Simulation summary

crystal & space group & case & method & intragrain lattice thermal conductivity along a for a grain size of 100 nm [W/m·K] & b-axis lattice thermal conductivity of a single 100 nm grain [W/m·K] & lattice thermal conductivity κ$_L$ of an individual 100 nm crystallite along the c axis [W/m·K] \\
\hline
Mg3PtO2(BO3)2 & C2/m & at 300 K & r²SCAN & 4.6 & 26 & 12 \\